According to DFT-r2SCAN, Zr$_{3}$Tc$_{2}$Al (P4/mmm) has a bare intraband plasma frequency ħω_p of 4.25 eV, a minimum unscreened plasma energy over polarizations of 3.13 eV, a lowest plasmon energy of 14.61 eV, an α$_{s}$ (opaque sample) of 45 %, a daylight transmittance of a 10 nm film of 14 % and a hyperbolic spectral bandwidth Δ(ħω) of 0.00 eV.

According to DFT-r2SCAN, Y4Ru3Au (P4/mmm) has a bare intraband plasma frequency ħω_p of 4.50 eV, a minimum unscreened plasma energy over polarizations of 4.41 eV, a lowest plasmon energy of 11.46 eV, a localised surface plasmon Q factor (−ε$_{1}$/ε$_{2}$) for 633 nm light of 0.39, an α$_{s}$ (opaque sample) of 40 % and a daylight transmittance of a 10 nm film of 36 %.

At the DFT-r2SCAN level, HfZr2Rh2PdAl3 (Amm2) shows a bare intraband plasma frequency ħω_p of 3.50 eV, a minimum unscreened plasma energy over polarizations of 2.04 eV, a lowest plasmon energy of 16.88 eV, an α$_{s}$ (opaque sample) of 43 %, a daylight transmittance of a 10 nm film of 16 % and a hyperbolic spectral bandwidth Δ(ħω) of 0.10 eV.

According to DFT-r2SCAN, Mg$_{3}$Hf$_{2}$ (R$\bar{3}$m) has a bare intraband plasma frequency ħω_p of 3.78 eV, a minimum unscreened plasma energy over polarizations of 3.23 eV, a lowest plasmon energy of 13.65 eV, a localised surface plasmon Q factor (−ε$_{1}$/ε$_{2}$) for 633 nm light of 0.62, an α$_{s}$ (opaque sample) of 28 % and a daylight transmittance of a 10 nm film of 19 %.

At the r2SCAN+rVV10 level, PtRhSe4 (P2/m) shows a bare intraband plasma frequency ħω_p of 4.00 eV, a minimum unscreened plasma energy over polarizations of 3.22 eV, a lowest plasmon energy of 5.61 eV, an α$_{s}$ (opaque sample) of 48 %, a daylight transmittance of a 10 nm film of 22 % and a hyperbolic spectral bandwidth Δ(ħω) of 0.00 eV.

At the DFT-r2SCAN level, La$_{2}$Cu (I4/mmm) shows a bare intraband plasma frequency ħω_p of 4.05 eV, a minimum unscreened plasma energy over polarizations of 3.20 eV, a lowest plasmon energy of 9.90 eV, a localised surface plasmon Q factor (−ε$_{1}$/ε$_{2}$) for 633 nm light of 0.40, an α$_{s}$ (opaque sample) of 38 % and a daylight transmittance of a 10 nm film of 26 %.

At the DFT-r2SCAN level, La3Pd2Cu4 (C2/m) shows a bare intraband plasma frequency ħω_p of 4.10 eV, a minimum unscreened plasma energy over polarizations of 3.49 eV, a lowest plasmon energy of 11.11 eV, a localised surface plasmon Q factor (−ε$_{1}$/ε$_{2}$) for 633 nm light of 0.14, an α$_{s}$ (opaque sample) of 41 % and a daylight transmittance of a 10 nm film of 34 %.

According to DFT-r2SCAN, VMo$_{7}$ (P4/mmm) has a bare intraband plasma frequency ħω_p of 7.25 eV, a minimum unscreened plasma energy over polarizations of 7.14 eV, a lowest plasmon energy of 11.20 eV, a localised surface plasmon Q factor (−ε$_{1}$/ε$_{2}$) for 633 nm light of 0.06, an α$_{s}$ (opaque sample) of 34 % and a daylight transmittance of a 10 nm film of 15 %.

According to DFT-r2SCAN, AgZn3Ga4 (C2/m) has a bare intraband plasma frequency ħω_p of 8.23 eV, a minimum unscreened plasma energy over polarizations of 5.96 eV, a lowest plasmon energy of 12.52 eV, a localised surface plasmon Q factor (−ε$_{1}$/ε$_{2}$) for 633 nm light of 1.1, an α$_{s}$ (opaque sample) of 15 % and a daylight transmittance of a 10 nm film of 9 %.

At the DFT-r2SCAN level, Pd$_{6}$SiSb$_{2}$ (P$\bar{6}$2m) shows a bare intraband plasma frequency ħω_p of 4.24 eV, a minimum unscreened plasma energy over polarizations of 4.17 eV, a lowest plasmon energy of 17.73 eV, a localised surface plasmon Q factor (−ε$_{1}$/ε$_{2}$) for 633 nm light of 0.05, an α$_{s}$ (opaque sample) of 41 % and a daylight transmittance of a 10 nm film of 20 %.

According to DFT-r2SCAN, Ca$_{2}$PdAg$_{6}$ (C2/m) has a bare intraband plasma frequency ħω_p of 5.49 eV, a minimum unscreened plasma energy over polarizations of 5.12 eV, a lowest plasmon energy of 7.77 eV, a localised surface plasmon Q factor (−ε$_{1}$/ε$_{2}$) for 633 nm light of 1.8, an α$_{s}$ (opaque sample) of 25 % and a daylight transmittance of a 10 nm film of 48 %.

According to DFT-r2SCAN, ZrTiRh$_{4}$Zn$_{2}$ (P4/mmm) has a bare intraband plasma frequency ħω_p of 2.70 eV, a minimum unscreened plasma energy over polarizations of 2.54 eV, a lowest plasmon energy of 14.56 eV, a localised surface plasmon Q factor (−ε$_{1}$/ε$_{2}$) for 633 nm light of 0.04, an α$_{s}$ (opaque sample) of 44 % and a daylight transmittance of a 10 nm film of 34 %.